Computed values

## Ba2HfReN5 in Pnma
PET-MAD, harmonic, at constant volume, on a structure that the potential relaxed and DFT didn't results
constant-volume heat capacity CV at 298 K (MLIP, harmonic approximation): 176.4 J/(mol K)

## Ru6Si in Cmcm
PET-MAD, harmonic, at constant volume, on a structure that the potential relaxed and DFT didn't results
constant-volume heat capacity CV at 298 K (MLIP, harmonic approximation): 161.0 J/(mol K)

## CuIn2Ge2N5 in Cmc21
PET-MAD, harmonic, at constant volume, on a structure that the potential relaxed and DFT didn't results
constant-volume heat capacity CV at 298 K (MLIP, harmonic approximation): 183 J/(mol K)

## BaAu13 in Fm-3c, element: Ba
a learned potential, harmonic, at constant volume, on a structure that the potential relaxed and DFT didn't results
constant-volume heat capacity CV at 298 K (MLIP, harmonic approximation): 343 J/(mol K)

## YW4B in Pmmn
PET-MAD, harmonic, at constant volume, on a structure that the potential relaxed and DFT didn't results
constant-volume heat capacity CV at 298 K (MLIP, harmonic approximation): 133.2 J/(mol K)

## GeS3 in C2
PET-MAD, harmonic, at constant volume, on a structure that the potential relaxed and DFT didn't results
constant-volume heat capacity CV at 298 K (MLIP, harmonic approximation): 88.0 J/(mol K)

## double perovskite Ba2MnWO6 in Fm-3m, element: Mn
a learned potential, harmonic, at constant volume, without any electrons' part, on a structure that the potential relaxed and DFT didn't results
constant-volume heat capacity CV at 298 K (MLIP, harmonic approximation): 203 J/(mol K)

## HfNb2O5 in P-1
PET-MAD, harmonic, at constant volume, on a structure that the potential relaxed and DFT didn't results
constant-volume heat capacity CV at 298 K (MLIP, harmonic approximation): 159.2 J/(mol K)

## Cd4AlPTe4 in P21
PET-MAD, harmonic, at constant volume, on a structure that the potential relaxed and DFT didn't results
constant-volume heat capacity CV at 298 K (MLIP, harmonic approximation): 236 J/(mol K)

## YZnGaO4 in Pnma
PET-MAD, harmonic, at constant volume, on a structure that the potential relaxed and DFT didn't results
constant-volume heat capacity CV at 298 K (MLIP, harmonic approximation): 138.6 J/(mol K)

## TaPd2Ge3 in Pmc21
PET-MAD, harmonic, at constant volume, on a structure that the potential relaxed and DFT didn't results
constant-volume heat capacity CV at 298 K (MLIP, harmonic approximation): 142.2 J/(mol K)

## Ba2Sc2Te5 in Pnma
PET-MAD, harmonic, at constant volume, on a structure that the potential relaxed and DFT didn't results
constant-volume heat capacity CV at 298 K (MLIP, harmonic approximation): 218.7 J/(mol K)

## Ta3O4N in P63/m
PET-MAD, harmonic, at constant volume, on a structure that the potential relaxed and DFT didn't results
constant-volume heat capacity CV at 298 K (MLIP, harmonic approximation): 149.6 J/(mol K)

## Ca3HgO4 in Pmmn
a learned potential, harmonic, at constant volume, without any electrons' part, on a structure that the potential relaxed and DFT didn't results
constant-volume heat capacity CV at 298 K (MLIP, harmonic approximation): 168.0 J/(mol K)

## ordered In0.5Ga0.5Sb2 in Cm
a learned potential, harmonic, at constant volume, without any electrons' part, on a structure that the potential relaxed and DFT didn't results
constant-volume heat capacity CV at 298 K (MLIP, harmonic approximation): 72.3 J/(mol K)

## ZrGaSi2 in Cmcm
PET-MAD, harmonic, at constant volume, on a structure that the potential relaxed and DFT didn't results
constant-volume heat capacity CV at 298 K (MLIP, harmonic approximation): 90.0 J/(mol K)

## GaSi5 in P-3m1
PET-MAD, harmonic, at constant volume, on a structure that the potential relaxed and DFT didn't results
constant-volume heat capacity CV at 298 K (MLIP, harmonic approximation): 123.0 J/(mol K)

## Y2ZnGeO6 in Pca21
PET-MAD, harmonic, at constant volume, on a structure that the potential relaxed and DFT didn't results
constant-volume heat capacity CV at 298 K (MLIP, harmonic approximation): 194 J/(mol K)

## TaP in P-6m2
a learned potential, harmonic, at constant volume, on a structure that the potential relaxed and DFT didn't results
constant-volume heat capacity CV at 298 K (MLIP, harmonic approximation): 43.0 J/(mol K)

## CoGa2VTe6 in R-3m
PET-OMat, harmonic, at constant volume, on a structure that the potential relaxed and DFT didn't results
constant-volume heat capacity CV at 298 K (MLIP, harmonic approximation): 240 J/(mol K)

## LuYO2(O2) in Cm
a learned potential, harmonic, at constant volume, on a structure that the potential relaxed and DFT didn't results
constant-volume heat capacity CV at 298 K (MLIP, harmonic approximation): 115.8 J/(mol K)

## TiTa2AgZnSn2Ge in I4
PET-OMat, harmonic, at constant volume, on a structure that the potential relaxed and DFT didn't results
constant-volume heat capacity CV at 298 K (MLIP, harmonic approximation): 191.2 J/(mol K)

## SrSnO2 in Pbca
PET-MAD, harmonic, at constant volume, on a structure that the potential relaxed and DFT didn't results
constant-volume heat capacity CV at 298 K (MLIP, harmonic approximation): 85.2 J/(mol K)

## monoclinic WO3 in P21/c
a learned potential, harmonic, at constant volume, on a structure that the potential relaxed and DFT didn't results
constant-volume heat capacity CV at 298 K (MLIP, harmonic approximation): 71.6 J/(mol K)
measured: heat capacity = 18.3 cal/(mol K) (300 K)